First-principles data

## MgTiNi2 [P4/mmm]
r²SCAN results
plasma frequency: 5.32 eV
r.m.s. Fermi speed: 4.54 ×10⁵ m/s
ρλ: 8.19 ×10⁻¹⁶ Ω m²
minimum plasma frequency: 5.30 eV
plasma frequency along the direction where it is highest: 5.34 eV
product of resistivity and electron mean free path along the most favourable axis: 7.53 ×10⁻¹⁶ Ω m²

## In4AlAsSb4 [Imm2], (100) surface, 9.0 Å film
HSE results
mean nearest-neighbor separation: 2.720 angstrom
slab thickness between the outermost nuclei: 7.727 angstrom
shortest interatomic contact: 2.611 angstrom

## orthorhombic AgNbO3 [#57]
rev-vdW-DF2 results
formation energy: -1.99 eV per atom

## Ni3Pt2Cu2 [C2/m]
r²SCAN results
remark: metallic, and in good metals electrons carry most of the heat
Pugh ratio (K/G): 2.76
longitudinal wave velocity: 4.71 km s⁻¹
transverse speed of sound: 2.33 km s⁻¹
mean acoustic wave velocity: 2.61 km s⁻¹
ΘD: 337 K
κ_min: 0.98 W/m·K

## Ti3Sb/6H-SiC(000-1) Schottky contact
r²SCAN results
specific interface energy γi: 0.94 J m⁻²

## Co2Pd3 [R-3m]
r2SCAN+DMFT at 600 K with a fixed double counting, paramagnetic, from the conductivity under 0.5 eV results
DMFT plasma energy from the partial conductivity sum rule with a cutoff of 0.5 eV: 5.87 eV

## Ag2ZnGa2 [#36]
r²SCAN results
electronic density of states at the Fermi level N(EF): 0.23 per eV per atom

## BaBiCuF7 [#14]
r²SCAN results
mean atomic volume: 14.4 Å^3/atom

## Mn4Pd5Cu [#47]
r²SCAN results
shear modulus G: 67.4 GPa
Young's modulus of elasticity: 175 GPa
negative ratio of transverse to axial strain: 0.30
ρ: 9.38 g cm⁻³
K: 147 GPa
universal anisotropic index: 1.1

## Sc2SnTe4 [#65]
HSE12 results
mean atomic volume: 29.7 Å^3/atom

## TiTa5Nb2 [#139]
r²SCAN results
R(450 nm): 45 %
R(550 nm): 39 %
R(633 nm): 54 %
R(650 nm): 60 %

## LaPd4Ga8 [#139]
r²SCAN results
unscreened free-electron (Drude) plasma energy: 4.59 eV
minimum unscreened plasma energy over polarizations: 3.81 eV
lowest plasmon frequency: 14.19 eV
plasmonic quality factor −ε1/ε2 at 633 nm: 0.17
solar absorptivity of the opaque material: 37 %
visible transmittance T_vis at a film thickness of 10 nm: 19 %

## W2Pt3Pd (110) [#25], film thickness 4.5 Å
r²SCAN results
electronic density of states near the Fermi level (within about 0.2 eV): 0.765 states/eV per atom

## AcV3(BO3)4 [#146]
r2SCAN+U results
energy above the convex hull: 28 meV per atom
ρ: 4.86 g cm⁻³
formation enthalpy with spin-orbit coupling: -2.813 eV per atom

## Mg6PdO8 [#225], 600 K
r²SCAN results
median free path of the heat carriers: 21 nm
median speed of heat-carrying phonons: 4.7 km s⁻¹
κ-weighted median phonon relaxation time: 4.2 ps

## CaSc5S6 [#12]
r²SCAN results
Vzz at the Ca nucleus: -0.17 ×10²¹ V/m²
electric field gradient asymmetry η at the calcium nucleus: 0.00
magnitude of e²qQ/h at the Ca site: 0.171 MHz
highest nuclear quadrupole resonance frequency of calcium: 0.037 MHz

## FrEuCl3 [#140]
r2SCAN+rVV10 results
size of the spin moment per europium atom with spin-orbit interaction included: 6.82 Bohr magnetons
net spin moment μS from a spin-orbit calculation: 6.98 μB per formula unit

## AuCd8In15Ge8As32 (103) [#82]
r2SCAN+rVV10 results
surface energy γ: 0.74 J m⁻²

## Rb3Cr(O2)4 [I-42m]
r²SCAN results
Curie–Weiss θ: -0.75 K

## C7H3CdNO4 [#14]
r2SCAN+rVV10 results
bulk modulus B0: 27 GPa

## anatase TiO2 [#141], uniaxial strain ∥ [100]: -1.5%
MS0 results
median ħω of optical transitions: 6.130 eV
E_strained − E_unstrained: 2.389 meV per atom
uniaxial stress (tension positive): -4.234 GPa

## NbRu3Al2 [#65]
GGA-PBEsol results
mean atomic volume: 14.0 Å^3/atom

## TlAg2RhBr6 [R-3]
r2SCAN+rVV10 results
electron eff. mass (ab plane): 0.91 m₀
electron effective mass along c: 1.1 m₀

## ordered LaI0.5Cl2.5 [#6]
r2SCAN+rVV10 results
electron effective mass m*: 37.00 m₀